Computed values

CaPbS2 (space group Fd-3m), carriers: holes
functional: HSE06 with spin-orbit coupling where it matters, at 300 K
HSE06 hole DOS mass: 1.42 mₑ

Cd4Te2SeS (space group I-42m)
functional: HSE06 with spin-orbit coupling where it matters, at 300 K
HSE06 hole DOS mass: 0.41 mₑ

KIn5S8 (space group Cm)
functional: HSE06 with spin-orbit coupling where it matters, at 300 K
HSE06 hole DOS mass: 2.95 mₑ

calcium hafnium sulfide (space group Pnma), carriers: holes
functional: HSE06 with spin-orbit coupling where it matters, at 300 K
HSE06 hole DOS mass: 0.51 mₑ

Be2ZnSe3 (space group Imm2)
functional: HSE06 with spin-orbit coupling where it matters, at 300 K
HSE06 hole DOS mass: 0.58 mₑ

Be2N5H3B4F4 (space group P3)
functional: HSE06 with spin-orbit coupling where it matters, at 300 K
HSE06 hole DOS mass: 3.26 mₑ

barium trisulfide (space group P-42_1m)
functional: HSE06 with spin-orbit coupling where it matters, at 300 K
HSE06 hole DOS mass: 1.54 mₑ